Compound & Space group & Case & Functional & Remark & Result \\
\hline
Cs3Bi & Fm-3m & - & a photodiode's simulation (drift-diffusion, with HSE06's gap and carriers and r2SCAN+rVV10's spectrum) & - & photodetector bandwidth 5.62 GHz; efficiency-bandwidth product 5.62 GHz; saturation current density J_sat 456.3 A/cm²; QE at 850 nm 100 % \\
tetragonal AgGaSe4Zn2 & I-42m & - & a photodiode's simulation (drift-diffusion, with HSE06's gap and carriers and r2SCAN's spectrum) & for evenly absorbed light, since the calculation absorbs none & photodetector bandwidth 4.30 GHz; saturation current density J_sat 691.7 A/cm² \\
tetragonal Cd2HgSeTe2 & I-4m2 & wavelength: 850, thickness: 600, diameter: 5, bias: 1.2, gap: G0W0, bands: hse06 & a photodiode's simulation (drift-diffusion, with G0W0's gap, HSE06's carriers and r2SCAN+rVV10's spectrum) & - & photodetector bandwidth 49.87 GHz; QE at 850 nm 95 %; efficiency-bandwidth product 47.36 GHz; saturation current density J_sat 13039.1 A/cm² \\
rhombohedral Bi2CaSe4 & R-3m & - & a photodiode's simulation (drift-diffusion, with HSE06's gap and carriers and r2SCAN+rVV10's spectrum) & - & photodetector bandwidth 6.27 GHz; efficiency-bandwidth product 6.17 GHz; saturation current density J_sat 1417.5 A/cm²; QE at 850 nm 98 % \\